| Compound | Space group | Case | Theory | Remark | Result |
|---|---|---|---|---|---|
| orthorhombic Al2In3N4As | Imm2 | +1.6% biaxial strain parallel to (001), zero out-of-plane strain | WC | - | D(E) averaged from about 0.2 eV below to about 0.2 eV above EF 0.085 states/eV per atom |
| hexagonal PbAgEr | P-62m | - | DFT (r2SCAN) | may be too low, without LO-TO splitting | upper limit of the phonon spectrum 154 1/cm |
| orthorhombic Yb2SrLi4P4 | Immm | - | DFT (r2SCAN) | - | Sr quadrupolar coupling constant CQ (absolute value) 39.0 MHz; frequency of the uppermost Sr NQR line 6.35 MHz |
| C10H8N6 | P21 | at 1.5 GPa | HSE06+D3 | doubtful | harmonic mean of the directional hole effective masses 8.844 m_0 |
| monoclinic NiTa2Te7 | C2/m | - | r²SCAN+rVV10 | - | plasma energy ħω_p 1.23 eV; Fermi velocity vF (rms) 3.31 ×10⁵ m/s; ρλ 116 ×10⁻¹⁶ Ω m²; lowest Drude plasma frequency 0.43 eV; ωp,max 1.90 eV; product of bulk resistivity and mean free path (ρ0λ) along the optimal axis 50.3 ×10⁻¹⁶ Ω m² |
| Tl2GeTeO6 | R3 | - | r²SCAN+rVV10 | - | mean Bader atomic volume of thallium 30.6 Å³; mean Bader atomic volume of germanium 6.2 Å³; mean Bader atomic volume of tellurium 8.7 Å³; mean Bader atomic volume of oxygen 14.1 Å³ |
| hexagonal ZrPo | P63/mmc | - | DFT (r2SCAN) | - | average imaginary part of the interband relative permittivity (800–2500 nm) 37 |
| tetragonal PtLaBa | P4/nmm | - | DFT (r2SCAN) | - | formation energy from the elements -0.8 eV per atom |